formula & space group & functional & remark & result \\
\hline
SrCa8Sb6 & R-3 & r²SCAN+SOC & - & undoped Seebeck coefficient at 900 K in the density-of-states scattering model 550 uV/K \\
CuHg2InS4 & Pmn21 & r²SCAN+SOC & The undoped crystal's own electrons and holes change the coefficient by 10 μV/K or more up to 10¹⁹ per cm³ at 300 K, up to 10²⁰ at 600 K and up to 10²⁰ at 900 K, and the second set's often at heavier doping and lower temperature too. Those values, of which some even have their sign reversed, hang on the gap, and on giving electrons and holes the same relaxation time. r2SCAN usually makes a gap too narrow. HSE06 gives these bands a gap of 0.73 eV & undoped Seebeck coefficient at 300 K in the density-of-states scattering model -37 uV/K; undoped Seebeck coefficient at 600 K in the density-of-states scattering model -28 uV/K; undoped Seebeck coefficient at 900 K in the density-of-states scattering model -26 uV/K \\
diindium triselenide & P-3m1 & HSE06+SOC & - & undoped Seebeck coefficient at 600 K in the density-of-states scattering model -506 uV/K; undoped Seebeck coefficient at 900 K in the density-of-states scattering model -346 uV/K \\
Zn2SnO4 & Cmmm & r²SCAN+SOC & The undoped crystal's own electrons and holes change the coefficient by 10 μV/K or more up to 10¹⁸ per cm³ at 900 K, and the second set's often at heavier doping and lower temperature too. Those values hang on the gap, and on giving electrons and holes the same relaxation time. r2SCAN usually makes a gap too narrow. HSE06 gives these bands a gap of 2.49 eV & undoped Seebeck coefficient at 900 K in the density-of-states scattering model -676 uV/K \\
spinel ZnY2Se4 & - & HSE06+SOC & - & undoped Seebeck coefficient at 600 K in the density-of-states scattering model -754 uV/K; undoped Seebeck coefficient at 900 K in the density-of-states scattering model -516 uV/K \\
BiAs2S4 & P1 & HSE06+SOC & - & undoped Seebeck coefficient at 900 K in the density-of-states scattering model -220 uV/K \\
CdCu2GeTe2Se2 & C2 & r²SCAN+SOC & The undoped crystal's own electrons and holes change the coefficient by 10 μV/K or more up to 10¹⁸ per cm³ at 300 K, up to 10¹⁹ at 600 K and up to 10²⁰ at 900 K, and the second set's often at heavier doping and lower temperature too. Those values, of which some even have their sign reversed, hang on the gap, and on giving electrons and holes the same relaxation time. r2SCAN usually makes a gap too narrow. HSE06 gives these bands a gap of 0.69 eV & undoped Seebeck coefficient at 300 K in the density-of-states scattering model -239 uV/K; undoped Seebeck coefficient at 600 K in the density-of-states scattering model -121 uV/K; undoped Seebeck coefficient at 900 K in the density-of-states scattering model -85 uV/K \\
Ge3As2Te6 & R3m & r²SCAN+SOC & The undoped crystal's own electrons and holes change the coefficient by 10 μV/K or more up to 10²⁰ per cm³ at 300 K, up to 10²⁰ at 600 K and up to 10²⁰ at 900 K, and the second set's often at heavier doping and lower temperature too. Those values hang on the overlap, and on giving electrons and holes the same relaxation time. r2SCAN can close a real gap. HSE06 gives these bands no gap & undoped Seebeck coefficient at 600 K in the density-of-states scattering model 24 uV/K; undoped Seebeck coefficient at 900 K in the density-of-states scattering model 27 uV/K \\